Simulation summary

* WLa<sub>4</sub>As<sub>2</sub>Te in P2/m: DFT-r2SCAN theoretical band gap 0.00 eV
* PtCoBaP<sub>2</sub> in I-4m2: DFT-PBEsol (remark: without LO-TO splitting) highest Γ-point phonon frequency 365 cm-1
* BiI<sub>3</sub>/GaGeTe heterobilayer: r2SCAN+rVV10 binding energy E<sub>b</sub> 10.4 meV/Å², interlayer distance 3.85 Å, interfacial dipole 0.00137 eV
* Si<sub>4</sub>SeS in P-1: r2SCAN+rVV10 S–neighbour distance averaged over the 2 closest atoms 2.177 Å
* Ta<sub>6</sub>Sr<sub>3</sub>Si<sub>4</sub>O<sub>26</sub> in P-62m, aluminum substituting for silicon: r2SCAN with HSE06 band edges (remark: further charges may be stable) zero-phonon line (ZPL) for electron capture at q = 0 3.50 eV, d<sub>FC</sub> (electron capture, initial charge state 0) 1.61 eV, average vibrational quantum for electron capture by a centre of charge 0 57 meV, Huang–Rhys factor (lower bound) for electron capture in the 0 charge state 28.0, classical ΔE<sub>b</sub> for nonradiative electron capture at charge 0 0.56 eV, PL peak position for radiative electron capture by the 0 charge state 1.89 eV
* Cu<sub>2</sub>SbF<sub>8</sub> in C2/m: DFT-r2SCAN size of the spin moment per copper atom with spin-orbit interaction included 0.43 μB, spin contribution to the total magnetic moment with SOC 0.99 μB per formula unit
* I4/mmm Ba<sub>2</sub>PbO<sub>4</sub>(001) grown on P4<sub>2</sub>/mnm GeO<sub>2</sub>(100): r2SCAN+rVV10 work of separation per unit area 0.55 J m⁻², minimum interfacial distance 2.75 Å, interfacial dipole -1.60 eV
* Fm-3m YSe(100) grown on R-3m RbTmO<sub>2</sub>(10-11), coincidence cell 2: r2SCAN+rVV10 minimum interfacial distance 2.10 Å, interfacial dipole 3.33 eV